Computed values

| Formula | Space group | Functional | E_coh with spin-orbit coupling [eV/atom] |
|---|---|---|---|
| Rb₂IrCl₂F₄ | C2/m | r²SCAN | 3.64 |
| C₆H₁₃Cl₂NO₂PtS | P1̄ | r2SCAN+rVV10 | 4.04 |
| Mg3WN4 | Pmn21 | r²SCAN | 5.06 |
| Zn2OsCl8 | P-1 | r2SCAN+rVV10 | 3.05 |
| Ca₃Ta₂O₈ | I4₁/a | r²SCAN | 6.69 |
| Mg3Hf2ZrN6 | C2/m | r²SCAN | 5.93 |
| TaVIr₂Si₂ | Pm | r²SCAN | 6.48 |
| LiNbIrAl | F4̄3m | r²SCAN | 5.23 |